Calculations on iridium-193 Mössbauer spectra of tetragonal Y2Ir4ZnGe3 [P-4m2, No. 115] with r2SCAN yield a ⟨δ⟩ relative to Ir metal of 0.23 mm/s. Calculations on iridium-193 Mössbauer spectra of tetragonal Y2NiIr3Ga4 [P-4m2, No. 115] with r2SCAN yield a ⟨δ⟩ relative to Ir metal of 0.89 mm/s. Calculations on iridium-193 Mössbauer spectra of tetragonal La2ZrIr4Ge3 [P-4m2, No. 115] with r2SCAN yield a ⟨δ⟩ relative to Ir metal of 0.38 mm/s. Calculations on iridium-193 Mössbauer spectra of tetragonal Cr4CoIr3 [I4/mmm, No. 139] with r2SCAN yield a ⟨δ⟩ relative to Ir metal of 1.35 mm/s. Calculations on iridium-193 Mössbauer spectra of orthorhombic WIr3 [Pmmn, No. 59] with r2SCAN yield a ⟨δ⟩ relative to Ir metal of 0.39 mm/s. With r2SCAN, we obtain for the 193Ir Mössbauer spectrum of CaIr2Al4 [Pnma] a ⟨δ⟩ relative to Ir metal of 1.37 mm/s.